Crystal & Space group & System & Functional & Mean isomer shift against CaSnO3 or SnO2 [mm/s] \\
\hline
CaSn₁₂Sr₃ & P4/mmm & 119Sn Mössbauer spectrum & r2SCAN meta-GGA & 2.61 \\
Sn13O10F6 & C2/c & 119Sn Mössbauer spectrum & r2SCAN meta-GGA & 3.05 \\
Sc₃Sn₅ & Fddd & 119Sn Mössbauer spectrum & r2SCAN meta-GGA & 2.09 \\
Ag₅Ba₂Sn₃ & Ibam & 119Sn Mössbauer spectrum & r2SCAN meta-GGA & 1.99 \\
La3Au8Sn3 & C2/m & 119Sn Mössbauer spectrum & r2SCAN meta-GGA & 1.79 \\
AuSn₃Y₃ & C2/m & 119Sn Mössbauer spectrum & r2SCAN meta-GGA & 1.83 \\
Sr2Ca5Sn3N2 & Cmmm & 119Sn Mössbauer spectrum & r2SCAN meta-GGA & 1.93 \\
CuSc₃Sn₃ & C2/m & 119Sn Mössbauer spectrum & r2SCAN meta-GGA & 1.81 \\
GdSn₄Ti₆ & R-3m & 119Sn Mössbauer spectrum & r2SCAN meta-GGA & 1.71 \\
YNiSn2 & Cmcm & 119Sn Mössbauer spectrum & r2SCAN meta-GGA & 1.69 \\
LaRh₂Sn₂ & P4/nmm & 119Sn Mössbauer spectrum & r2SCAN meta-GGA & 1.66 \\
Rh₃Sn₄Sr₂Zn & P-4m2 & 119Sn Mössbauer spectrum & r2SCAN meta-GGA & 1.76 \\
BaPdCuSn2 & P4/nmm & 119Sn Mössbauer spectrum & r2SCAN meta-GGA & 1.96 \\
CaPd₂Sn₃ & C2/m & 119Sn Mössbauer spectrum & r2SCAN meta-GGA & 2.00 \\